Task: estimate the r²SCAN with HSE06 band edges result for a nitrogen-on-sulfur substitution in changchengite (BiIrS).
Answer: trap level Et − Ev (1+/0) 0.57 eV, trap depth Ec − Et (1+/0) 0.83 eV, trap level Et − Ev (0/1-) 0.58 eV and trap depth Ec − Et (0/1-) 0.82 eV

Task: estimate the r²SCAN with HSE06 band edges result for a nitrogen-on-oxygen antisite in Zr₂ON₂ (space group P1) (1a position with (x, y, z) = (0.29, 0.3, 0.82)) (remark: further charges may be stable).
Answer: trap level Et − Ev (0/1-) 0.03 eV and trap depth Ec − Et (0/1-) 2.62 eV

Task: estimate the DD-RSH-CAM result for a boron-on-selenium antisite in Cs₃B₆H₁₂Se₄Br (space group P6₃mc).
Answer: trap level Et − Ev (2-/3-) 7.09 eV and trap depth Ec − Et (2-/3-) 0.04 eV

Q: What does HSE06 give for the copper vacancy in SrLuCuS₃ (space group Cmcm) (remark: further charges may be stable)?
A: The trap level Et − Ev (1+/1-) is 0.06 eV and the trap depth Ec − Et (1+/1-) is 2.21 eV.

Task: estimate the r²SCAN with HSE06 band edges result for a native hydrogen interstitial in RbH₂I₃O₉ (space group P1).
Answer: trap level Et − Ev (1+/1-) 2.63 eV and trap depth Ec − Et (1+/1-) 2.21 eV

Q: What does r²SCAN with HSE06 band edges give for a chlorine-on-oxygen substitution in Sr₃CaO₄ (space group Cmmm) (site multiplicity 4, Wyckoff letter h, frac. coords 0.26 0 0.5)?
A: The trap level Et − Ev (1+/0) is 4.79 eV and the trap depth Ec − Et (1+/0) is 0.02 eV.

Q: What does r²SCAN with HSE06 band edges give for Te vacancy in La2Ag2O2TeSe (space group P4mm)?
A: The trap level Et − Ev (2+/1+) is 0.55 eV, the trap depth Ec − Et (2+/1+) is 1.49 eV, the trap level Et − Ev (1+/0) is 0.59 eV and the trap depth Ec − Et (1+/0) is 1.46 eV.

Q: What does r²SCAN with HSE06 band edges give for O vacancy in Ca4P6O19 (space group P-1) (site 2i at 0.18 0.97 0.44) (remark: further charges may be stable)?
A: The trap level Et − Ev (2+/1+) is 2.11 eV, the trap depth Ec − Et (2+/1+) is 5.33 eV, the trap level Et − Ev (1+/0) is 2.67 eV and the trap depth Ec − Et (1+/0) is 4.77 eV.

Q: What does r²SCAN with HSE06 band edges give for O vacancy in YNbO4 (space group C2/m) (site 4i at 0.13 0 0.97) (remark: further charges may be stable; By its imaginary polar vibration the perfect crystal would distort at 0 K, and these numbers are for the undistorted form)?
A: The trap level Et − Ev (2+/1+) is 4.05 eV and the trap level Et − Ev (1+/0) is 4.07 eV.

Task: estimate the HSE06 result for O on P's site in Ca3Al2P4 (space group C2/c) (site 8f at 0.16 0.09 0.94).
Answer: trap level Et − Ev (1+/1-) 1.74 eV and trap depth Ec − Et (1+/1-) 0.19 eV

Q: What does HSE06 give for the zinc vacancy in ZnBeSi₂N₄ (space group I-4)?
A: The trap level Et − Ev (1+/0) is 1.14 eV, the trap depth Ec − Et (1+/0) is 3.65 eV, the trap level Et − Ev (0/1-) is 1.16 eV, the trap depth Ec − Et (0/1-) is 3.63 eV, the trap level Et − Ev (1-/2-) is 1.94 eV and the trap depth Ec − Et (1-/2-) is 2.84 eV.

Q: What does r²SCAN with HSE06 band edges give for a nitrogen-on-oxygen substitution in ilmenite-type zinc metatitanate (space group R-3) (remark: further charges may be stable)?
A: The trap level Et − Ev (3+/0) is 1.62 eV, the trap depth Ec − Et (3+/0) is 3.14 eV, the trap level Et − Ev (0/1-) is 1.81 eV and the trap depth Ec − Et (0/1-) is 2.95 eV.

Q: What does HSE06 give for C on O's site next to W on In's site in bixbyite In2O3 (space group Ia-3) (remark: a level of C_O–W_In may be missing)?
A: The trap level Et − Ev (3+/1+) is 1.81 eV and the trap depth Ec − Et (3+/1+) is 0.79 eV.

Q: What does HSE06 give for a lithium-on-zinc substitution in AgZnVO₄ (space group I-4) (remark: further charges may be stable)?
A: The trap level Et − Ev (0/1-) is 0.65 eV and the trap depth Ec − Et (0/1-) is 3.12 eV.

Task: estimate the r²SCAN+rVV10 with HSE06 band edges result for a tin-on-antimony substitution in ScSbTe₃ (space group Pnma).
Answer: trap level Et − Ev (0/1-) 0.01 eV and trap depth Ec − Et (0/1-) 1.14 eV

Q: What does HSE06 give for a magnesium-on-copper substitution in Cu₆Zn₃Sn₃Se₄S₈ (space group Cm) (4b site (0.34, 0.24, 0.67))?
A: The trap level Et − Ev (1+/0) is 0.92 eV and the trap depth Ec − Et (1+/0) is 0.01 eV.